DFT results

We ran PBE force theorem on Fe3Co4Ge in Im-3m, #229 (transition: Curie) and found that its paramagnetic Curie temperature θp (force theorem) is 1398 K, its magnon bandwidth from the magnetic force theorem is 875 meV and its spin-wave stiffness constant (magnetic force theorem) is 457 meV Å².